## Ba₂GeS (space group #62)
r²SCAN+rVV10 results
unit cell volume: 518.7 Å³
number of formula units Z: 4